DFT results

With r²SCAN, we obtain for Sc4PSeS2 (P2/m, #10) a formation energy of -2.0 eV/atom.
With PBEsol, we obtain for YHfFe2CGe2 (Cm, #8) a formation energy of -0.6 eV/atom.
With r²SCAN, we obtain for CsLiZrS3 (Cmcm, #63) a formation energy of -1.7 eV/atom.
Calculations on HfRhPtGa (I-4m2, #119) with PET-OMat-S (machine-learned potential) yield a formation energy of -0.9 eV/atom.
With r²SCAN, we obtain for Mg2Cd3Te5 (I-4m2, #119) a formation energy of -0.8 eV/atom.
Calculations on Zr2TiSi6 (C222, #21) with PET-OMat-S (machine-learned potential) yield a formation energy of -0.5 eV/atom.
Calculations on Nb2NiS6 (C2/m, #12) with r2SCAN+rVV10 yield a formation energy of -1.0 eV/atom.
With LDA, we obtain for CuGePS (R3m, #160) (remark: doubtful: it includes the strain energy of another functional's geometry) a formation energy of -0.3 eV/atom.
Calculations on Sc5CS4 (I4/m, #87) with r²SCAN yield a formation energy of -1.9 eV/atom.
With r²SCAN, we obtain for BaPa4O10 (R-3m) a formation energy of -3.8 eV/atom.
Calculations on Y8Ge5S (I-4, #82) with r²SCAN yield a formation energy of -1.1 eV/atom.
Calculations on K2CdPb (Cmcm, #63) with r²SCAN yield a formation energy of -0.3 eV/atom.
With rev-vdW-DF2, we obtain for NbW2S5Se (P3m1, #156) a formation energy of -0.8 eV/atom.
With r²SCAN, we obtain for CsMn2SbBr2 (P-1, #2) a formation energy of -1.0 eV/atom.
Calculations on Ir2N (P-3m1, #164) with r2SCAN+rVV10 yield a formation energy of 0.4 eV/atom.
Calculations on Y3BiMo4N12 (C2, #5) with WC (remark: doubtful: it includes the strain energy of another functional's geometry) yield a formation energy of -0.7 eV/atom.